First-principles data

When ZrIr₂Fe [P4/mmm] is calculated with HSE06 (remark: doubtful: the cell isn't fully relaxed), the cell volume V is 62.01 Å³ and the number of atoms in the cell is 4.

When RbKW2O6 [Fm-3m] is calculated with LDA, the cell volume V is 481.2 Å³ and the number of atoms in the cell is 40.

When I₆BrCl [P1] is calculated with HSE06+D3, the cell volume V (Z = 1) is 307.6 Å³.

We ran PBE0 on Ca(BF₄)₂ [I4̄m2] and found that its cell volume V (22 atoms) is 276.3 Å³ and its volume per atom is 12.56 Å³.